r²SCAN gives Ni₃Fr₂S₄ (Fmmm) a calculated Eg^dir of 1.285 eV.
r²SCAN+rVV10 gives YCeRb₂Se₄ (P2/m) a principal component of the electric field gradient at the yttrium site of 1.63 ×10²¹ V/m² and an electric field gradient asymmetry η at the yttrium nucleus of 0.03.
SevenNet-0 (machine-learned potential) predicts that Hf₄CAs (I4₁md) has a volume per atom of 20.0 A^3/atom.
PBEsol gives Mn2CoRhZn4 (P4/mmm) (2 + 2 superlattice) a calculated VBM–CBM gap of 0.00 eV.